Calculated properties

DFT (PBE) gives RhSb3 in Im-3 a unit cell volume (Z = 8) of 823.7 Å³.
DFT (r2SCAN) gives Sc3Pd2Al3Ga in P-6 a unit cell volume (Z = 1) of 159.2 Å³.
DFT (r2SCAN) gives Rb$_{16}$W$_{7}$O$_{29}$ (rubidium tungsten oxide) in P1, triclinic a unit cell volume of 1139 Å³ and a number of formula units Z of 1.
DFT (r2SCAN) gives Rb3Cr7O12 in C2/m a unit cell volume (44 atoms) of 526.2 Å³.
DFT (LDA) gives antiperovskite Y$_{3}$SnC a unit cell volume (5 atoms) of 109.8 Å³.
hybrid DFT (HSE06) gives CuGaSeS in Cc a unit cell volume of 327.8 Å³ and a number of atoms in the cell of 16.
DFT (PBEsol) gives KInSe (potassium indium selenide) in Cmcm, orthorhombic a unit cell volume (12 atoms) of 369.7 Å³.
DFT (PBEsol) predicts that GeO$_{2}$ in Pna2$_{1}$, orthorhombic has a unit cell volume of 186.8 Å³ and a number of atoms in the cell of 12.